DFT results

ScIn3GaN5(11-20) slab [R3m], 6.9 Å film by PET-OMat-S (machine-learned potential) => surface energy σ 1.3 J m-2
rock salt tin arsenide(100) slab [Fm-3m], outermost layer SnAs, subsurface SnAs by r2SCAN meta-GGA => surface energy σ 0.4 J m-2
Cd3Hg2SeTe4(11-20) slab [R3m], 9.1 Å film by rVV10 (remark: doubtful: it includes the strain energy of another functional's geometry) => surface energy σ 0.3 J m-2
PdTiO4(010) slab [Cmmm] by r2SCAN meta-GGA => surface energy σ 1.1 J m-2
BiCu3S4(001) slab [I-42m], outermost layer a half-occupied layer of Cu, subsurface 2 S by r2SCAN meta-GGA => surface energy σ 0.5 J m-2
WSi2P4 [R3m], (0001) surface by r2SCAN meta-GGA => surface energy σ 0.0 J m-2
ZnBe2S3(010) slab [Cc] by r2SCAN meta-GGA => surface energy σ 0.6 J m-2